Computed values

| Compound | Symmetry | Theory | Calculated absorption onset relative to the band gap [eV] | Photon energy hν at the 10 per micron onset of direct absorption [eV] | Direct optical absorption coefficient α at λ = 589 nm [per μm] | Ideal solar cell efficiency η (thickness L = 0.5 μm, direct absorption) [%] |
|---|---|---|---|---|---|---|
| Ba2ZnTeSe5 | Cmc21 | r²SCAN+rVV10 shifted to the HSE06 gap | 0.57 | 2.00 | 18 | 19.6 |
| BiSbTeO6 | P-31c | r²SCAN shifted to the HSE06 gap + spin-orbit coupling | 0.27 | 2.54 | 0.53 | 16.6 |
| Ac6TcO12 | R-3 | r²SCAN shifted to the HSE06 gap | 0.09 | 3.34 | 0.00 | 10.5 |
| AgInI4 | I-4 | r²SCAN shifted to the HSE06 gap + spin-orbit coupling | 0.03 | 3.15 | 0.00 | 10.7 |
| K3CeNp2S6 | C2/m | r²SCAN+rVV10 shifted to the HSE06 gap | 0.49 | 2.36 | 0.67 | 18.2 |
| Bi2MgS4 | R-3m | r²SCAN+rVV10 shifted to the HSE06 gap | 0.55 | 2.83 | 0.54 | 16.5 |
| CePtCl6 | C2/m | r²SCAN+rVV10 shifted to the HSE06 gap | 0.06 | 2.49 | 1.2 | 19.6 |
| YAg2SbS4 | P2/m | r²SCAN shifted to the HSE06 gap | 0.93 | 2.19 | 5.5 | 10.1 |
| TlCu2ZrCl8 | P-1 | r²SCAN+rVV10 shifted to the HSE06 gap | 0.07 | 1.06 | 1.4 | 23.5 |
| NaBi2IrO6 | P21/c | r²SCAN shifted to the HSE06 gap | 0.12 | 1.59 | 32 | 28.3 |
| VNCl4 | P-1 | r²SCAN+U+rVV10 shifted to the HSE06 gap | 0.16 | 3.49 | 0.00 | 7.0 |
| Ca2AsP | P3m1 | r²SCAN+rVV10 shifted to the HSE06 gap | 1.68 | 2.37 | 0.56 | 2.9 |
| Ag6NiF8 | R-3 | r²SCAN+U shifted to the HSE06 gap | 0.49 | 4.07 | 0.00 | 8.6 |
| Cd2ZnSe3 | Imm2 | r²SCAN+rVV10 shifted to the HSE06 gap | 0.06 | 3.10 | 4.3 | 26.4 |
| KAg2SnF8 | P2/m | r²SCAN shifted to the HSE06 gap | 0.01 | 1.39 | 9.3 | 23.3 |
| Ag2InGaTe2Se2 | C2 | r²SCAN+rVV10 shifted to the HSE06 gap | 0.06 | 2.35 | 7.1 | 30.8 |
| Ba6Bi3P | P21/c | r²SCAN shifted to the HSE06 gap + spin-orbit coupling | 0.23 | 1.49 | 32 | 20.4 |
| Ba2NbF8 | Cm | r²SCAN shifted to the HSE06 gap | 1.46 | 3.80 | 0.00 | 0.6 |
| LaCuSnS3 | Cmcm | r²SCAN shifted to the HSE06 gap | 0.30 | 2.89 | 0.00 | 14.9 |
| K3WN3 | Cmcm | r²SCAN shifted to the HSE06 gap | 0.12 | 2.74 | 0.00 | 10.0 |
| NiTaO4 | P2/c | r²SCAN+U shifted to the HSE06 gap | 0.33 | 1.95 | 20 | 19.7 |
| Hf2RuPdBi2 | I-42d | r²SCAN shifted to the HSE06 gap + spin-orbit coupling | 0.09 | 1.59 | 32 | 17.4 |
| BiNiTaO6 | P42nm | r²SCAN+U shifted to the HSE06 gap | 0.15 | 3.16 | 0.00 | 7.7 |
| Tl2TeI6 | P21/c | r²SCAN+rVV10 shifted to the HSE06 gap | 0.14 | 2.40 | 0.00 | 17.3 |
| CaTiVO5 | C2/c | r²SCAN+U shifted to the HSE06 gap | 0.43 | 3.77 | 0.20 | 15.1 |
| In5Se5Cl | P21/m | r²SCAN+rVV10 shifted to the HSE06 gap | 0.21 | 2.49 | 3.2 | 24.6 |
| AgGa5Se8 | P-42m | r²SCAN+rVV10 shifted to the HSE06 gap | 0.30 | 3.25 | 2.6 | 21.3 |
| Ba3CeV2O9 | C2 | r²SCAN+U shifted to the HSE06 gap | 0.10 | 2.94 | 0.00 | 6.1 |
| RbIn5Br6 | C2/m | r²SCAN+rVV10 shifted to the HSE06 gap | 0.10 | 2.96 | 0.00 | 16.9 |
| CdBeTe2 | P-4m2 | r²SCAN shifted to the HSE06 gap + spin-orbit coupling | 0.32 | 3.16 | 0.00 | 12.9 |
| NaMnScTe3 | Cmcm | r²SCAN+rVV10 shifted to the HSE06 gap | 0.11 | 2.12 | 9.0 | 23.5 |
| GdWO4I | C2/m | r²SCAN shifted to the HSE06 gap | 0.60 | 4.23 | 0.00 | 8.1 |